Computed values

- LaPd₆In₈Pb₂ [I4/mmm]: DFT-r2SCAN unit-cell volume 726.6 Å³, number of atoms in the cell 34
- SiO2 [C2221]: DFT-r2SCAN unit cell volume 358.7 Å³, number of formula units Z 8, volume per atom 14.94 Å³
- half-Heusler ScPtSb [F-43m]: DFT-r2SCAN unit cell volume 256.2 Å³, number of atoms in the cell 12
- InGaN₂ [P3m1]: CHGNet 0.3.0 (machine-learned potential) volume of the unit cell 55.25 Å³, number of formula units Z 1
- TaHfWMo [P4mm]: DFT-PBEsol unit cell volume (Z = 1) 68.41 Å³
- ScHf₂N [P6₃/mmc]: DFT-r2SCAN cell volume V (Z = 2) 141.4 Å³
- La₈Co₃ [R3̄]: DFT-r2SCAN conventional cell volume (hexagonal axes) 1010 Å³, number of formula units Z 3, volume per atom 30.62 Å³
- AuInTe₂ [P4̄m2]: r2SCAN+rVV10 unit cell volume 131.1 Å³, number of atoms in the cell 4